Computed values

formula, space group, theory, remark, result
Ca2Mn3Si5N10, P1, DFT-r2SCAN, -, cell volume V 227.0 Å³; number of atoms in the cell 20; volume per atom 11.35 Å³
olivine-type Mg2GeSe4, -, vdW-DF3-opt2, -, conventional cell volume 671.2 Å³; number of formula units Z 4; volume per atom 23.97 Å³
alpha-zinc diphosphide, -, r2SCAN+rVV10, -, cell volume V (24 atoms) 466.6 Å³
NaGaCl3Br, Cc, MACE-MPA-0 (machine-learned potential), doubtful: it relaxed to a cell whose proportions differ from the given one's by over 8%, volume of the conventional unit cell (Z = 4) 820.6 Å³
Zr3S4, "Pm-3m, no. 221", DFT-r2SCAN, -, cell volume (Z = 1) 138.4 Å³
AlGa2N3, "Imm2, no. 44", PET-MAD-S 1.6+D3(BJ) (machine-learned potential), -, conventional cell volume 131.5 Å³; number of formula units Z 2; volume per atom 10.96 Å³
EuMg2Sb2, "P-3m1, no. 164", r2SCAN+rVV10, -, volume of the unit cell (Z = 1) 145.3 Å³; volume per atom 29.07 Å³
Hf2CN, Pnnm, r2SCAN+SOC, -, volume of the conventional unit cell (8 atoms) 96.47 Å³